Simulation summary

formula	symmetry	method	remark	result
Sr2CoSnO6	P4/mmm	r²SCAN+U	-	E_hull 74 meV atom⁻¹; density of states at the Fermi level 0.05 per eV per atom; band-structure Sommerfeld coefficient γ_band 1.2 mJ/(mol K²); crystallographic density Dx 6.01 g/cm3; E_form (SOC) -2.182 eV per atom
Sr2YbCu2O4Cl2	I4/mmm, No. 139	r2SCAN	-	E_hull 59 meV atom⁻¹; energy of cohesion 4.80 eV per atom; density of states at the Fermi level 0.58 per eV per atom; band-structure Sommerfeld coefficient γ_band 15.0 mJ/(mol K²); crystallographic density Dx 5.97 g/cm3; E_form (SOC) -2.321 eV per atom
NbMn3Pd12	P4/mmm	r2SCAN	-	E_hull 10 meV atom⁻¹; energy of cohesion 4.48 eV per atom; density of states at the Fermi level 0.55 per eV per atom; band-structure Sommerfeld coefficient γ_band 20.6 mJ/(mol K²); crystallographic density Dx 10.64 g/cm3
TmMgSn	I4/mmm, No. 139	r2SCAN	4f levels left out	E_hull 0.0 meV atom⁻¹; density of states at the Fermi level 0.30 per eV per atom; band-structure Sommerfeld coefficient γ_band 2.13 mJ/(mol K²); crystallographic density Dx 7.00 g/cm3; E_form (SOC) -0.622 eV per atom
Sr2Pt3ZnSb4	P-4m2, No. 115	r2SCAN	-	E_hull 68 meV atom⁻¹; energy of cohesion 4.01 eV per atom; density of states at the Fermi level 0.31 per eV per atom; band-structure Sommerfeld coefficient γ_band 7.2 mJ/(mol K²); crystallographic density Dx 9.23 g/cm3; E_form (SOC) -0.761 eV per atom
Zr2MnGe2	P4/mbm, No. 127	r2SCAN	-	E_hull 73 meV atom⁻¹; energy of cohesion 5.18 eV per atom; density of states at the Fermi level 0.62 per eV per atom; band-structure Sommerfeld coefficient γ_band 7.35 mJ/(mol K²); crystallographic density Dx 7.06 g/cm3
Au4InSnSb2	I4/mmm	r2SCAN	-	E_hull 39 meV atom⁻¹; energy of cohesion 3.15 eV per atom; density of states at the Fermi level 0.40 per eV per atom; band-structure Sommerfeld coefficient γ_band 7.44 mJ/(mol K²); crystallographic density Dx 11.38 g/cm3; E_form (SOC) -0.089 eV per atom
Ni2Pt	Cmcm, No. 63	r2SCAN	-	E_hull 7 meV atom⁻¹; energy of cohesion 5.09 eV per atom; density of states at the Fermi level 1.10 per eV per atom; band-structure Sommerfeld coefficient γ_band 7.77 mJ/(mol K²); crystallographic density Dx 14.07 g/cm3; E_form (SOC) -0.092 eV per atom
La3Co4Ge4	C2/m, No. 12	r2SCAN	-	E_hull 75 meV atom⁻¹; energy of cohesion 4.72 eV per atom; density of states at the Fermi level 0.43 per eV per atom; band-structure Sommerfeld coefficient γ_band 11.2 mJ/(mol K²); crystallographic density Dx 7.16 g/cm3
Y8Ge3TeSe4	R-3m, No. 166	r²SCAN+rVV10	-	E_hull 26 meV atom⁻¹; energy of cohesion 5.48 eV per atom; density of states at the Fermi level 0.22 per eV per atom; band-structure Sommerfeld coefficient γ_band 8.3 mJ/(mol K²); crystallographic density Dx 5.66 g/cm3; E_form (SOC) -1.714 eV per atom
Y2PuN3	C2/m, No. 12	r2SCAN	-	E_hull 21 meV atom⁻¹; energy of cohesion 6.12 eV per atom; density of states at the Fermi level 0.46 per eV per atom; band-structure Sommerfeld coefficient γ_band 6.48 mJ/(mol K²); crystallographic density Dx 8.66 g/cm3; E_form (SOC) -1.829 eV per atom
V3Ru5	Pbam, No. 55	r2SCAN	-	E_hull 0.0 meV atom⁻¹; energy of cohesion 5.98 eV per atom; density of states at the Fermi level 0.37 per eV per atom; band-structure Sommerfeld coefficient γ_band 6.88 mJ/(mol K²); crystallographic density Dx 10.16 g/cm3